W2IrRh (No. 123) / DFT-PBEsol / minimum optical phonon frequency ω_min at the Γ point (imaginary modes negative): 116.3 1/cm / mean linear expansion coefficient α at room temperature: 6.087 10⁻⁶/K / linear thermal expansion coefficient perpendicular to the c axis at room temperature: 5.213 10⁻⁶/K / linear thermal expansivity along c at room temperature: 7.834 10⁻⁶/K / Grüneisen parameter at room temperature: 2.292 / heat capacity at room temperature under constant pressure: 97.76 J/(mol K)
PtAg4Zn5 (No. 123) / DFT-r2SCAN / E above hull: 51 meV atom⁻¹ / cohesive energy Ec: 2.60 eV per atom / density of states at the Fermi energy: 0.26 per eV per atom / band value of the electronic specific heat coefficient: 6.1 mJ/(mol K²) / D_calc: 10.37 g/cm^3 / formation enthalpy with spin-orbit coupling: -0.142 eV per atom